Computed values

- ZnO(11-20) (P6_3mc)/CaCN2(01-12) (R-3m): r2SCAN+rVV10 work of separation 0.770 J m-2, minimum interfacial distance 2.06 Å, dipole-induced potential shift at the interface 0.851 eV
- IrO2(100) (P4_2/mnm)/LaRu2(110) (Fd-3m): r2SCAN+rVV10 work of separation 4.11 J m-2, minimum interfacial distance 1.95 Å, work function of the film minus that of the substrate 3.38 eV